Calculated properties

## ThTeO5 (C2/c)
r²SCAN results
unit-cell volume (Z = 4): 415.2 Å³
volume per atom: 14.83 Å³

## Zn6TeS5 (P31m)
PET-OMat-S+D3(BJ) (machine-learned potential) results
cell volume: 249.2 Å³
number of atoms in the cell: 12
volume per atom: 20.76 Å³

## GeSnO4 (Pmn2_1)
rigid-ion Morse (force field) results
volume of the unit cell (12 atoms): 127.7 Å³

## Na32O15 (Im-3m)
r²SCAN results
unit-cell volume (Z = 2): 1364 Å³

## SiGe (R-3m)
GGA-PBE results
conventional cell volume (hexagonal axes): 265.1 Å³
number of formula units Z: 6
volume per atom: 22.09 Å³

## ScPtZn (Cmcm)
SevenNet-l3i5 (machine-learned potential) results
cell volume V (Z = 4): 210.4 Å³

## RbRhSe2 (R-3m)
GGA-PBEsol results
volume of the unit cell (hexagonal axes, Z = 3): 280.5 Å³

## RhSr3KO6 (R-3c)
r²SCAN results
volume of the unit cell (hexagonal axes, Z = 6): 974.2 Å³

## AuCoCaGe2 (F222)
PET-OMat-S (machine-learned potential) results
unit-cell volume: 376.8 Å³
number of atoms in the cell: 20

## Ti4Fe6O15 (P-1)
r2SCAN+U results
cell volume: 526.5 Å³
number of atoms in the cell: 50

## AgAlSnTe4 (I-4)
r2SCAN+rVV10 results
unit cell volume (Z = 2): 464.1 Å³
volume per atom: 33.15 Å³

## V2CH (I4_1/amd)
r²SCAN results
unit cell volume: 135.7 Å³
number of atoms in the cell: 16

## Cd2SSe (Pm)
PET-MAD-S 1.6 (machine-learned potential) results
volume of the unit cell: 432.5 Å³
number of atoms in the cell: 16
volume per atom: 27.03 Å³

## ZnIrHfCa (F-43m)
GGA-PBEsol results
unit cell volume: 292.7 Å³
number of atoms in the cell: 16

## NiZr2S4 (Cm)
GGA-PBEsol results
unit cell volume: 260.0 Å³
number of atoms in the cell: 14

## CuAuLa2 (Fm-3m)
HSE results
conventional cell volume: 419.4 Å³
number of atoms in the cell: 16
volume per atom: 26.21 Å³